PBEsol run on intermetallic TaMoIr4Co2 [Pm] finished: cell volume = 108.4 Å³, number of atoms in the cell = 8
PET-OMat-S (machine-learned potential) run on intermetallic Zr5Co4Cu [P4/mmm] finished: cell volume = 164.4 Å³, number of formula units Z = 1
r2SCAN run on RbHgSbSe3 [P21/c] finished: cell volume = 777.6 Å³, number of atoms in the cell = 24, volume per atom = 32.40 Å³
PBEsol run on Hf3NbC2N2 [P-6m2] finished: cell volume (8 atoms) = 92.66 Å³, volume per atom = 11.58 Å³
r2SCAN run on Li2LuCu2Si2 [R-3m] finished: cell volume (hexagonal axes) = 332.2 Å³, number of formula units Z = 3
SevenNet-0 (machine-learned potential) run on RhGe [Pnma] finished: cell volume = 123.6 Å³, number of atoms in the cell = 8
GFN1-xTB (tight binding) run on TaNb2WS8 (tantalum niobium tungsten sulfide) [Pmm2] finished: cell volume = 200.7 Å³, number of formula units Z = 1
r2SCAN run on SiGe3O8 [P-4] finished: cell volume = 187.3 Å³, number of formula units Z = 1